{"compound": "Ag2In2SnSb", "space_group": "R3m", "method": "r²SCAN", "conventional cell volume (hexagonal axes, Z = 3) [Å³]": 451.6}
{"compound": "orthorhombic CoPSe", "space_group": "Pca2_1", "method": "PBEsol", "unit-cell volume [Å³]": 168.4, "number of formula units Z": 4, "volume per atom [Å³]": 14.03}
{"compound": "orthorhombic Al3CuSm6Zn2", "space_group": "Cmmm", "method": "PET-OMat-S (machine-learned potential)", "unit cell volume (Z = 2) [Å³]": 581.0}
{"compound": "BaEu2SiO5", "space_group": "I4/mcm", "method": "PBE", "volume of the unit cell (36 atoms) [Å³]": 539.6}
{"compound": "orthorhombic AlGaHf6N2", "space_group": "Amm2", "method": "PBEsol", "unit cell volume [Å³]": 322.9, "number of atoms in the cell": 20}
{"compound": "monoclinic Hf2O8SiTi", "space_group": "P2/m", "method": "MACE-MPA-0 (machine-learned potential)", "unit cell volume [Å³]": 131.7, "number of atoms in the cell": 12}
{"compound": "hexagonal Sb3Sc3Ti2", "space_group": "P6_3/mcm", "method": "PBEsol", "volume of the unit cell (Z = 2) [Å³]": 324.2}
{"compound": "Cs4AuI2Cl", "space_group": "P2/m", "method": "r²SCAN", "unit cell volume (8 atoms) [Å³]": 414.6}
{"compound": "monoclinic SSe3W2", "space_group": "P2_1/m", "method": "PBE+D3(BJ)", "volume of the unit cell (12 atoms) [Å³]": 231.6}
{"compound": "tetragonal C2MoZr2", "space_group": "P4/mbm", "method": "SG4", "conventional cell volume [Å³]": 125.6, "number of formula units Z": 2}
{"compound": "tetragonal TeZr", "space_group": "P4/nmm", "method": "r²SCAN+D3(BJ)-ATM", "unit cell volume (Z = 2) [Å³]": 101.5}
{"compound": "trigonal Se5Sn3Te3V", "space_group": "P3m1", "method": "r²SCAN+rVV10", "unit cell volume [Å³]": 327.3, "number of atoms in the cell": 12, "volume per atom [Å³]": 27.28}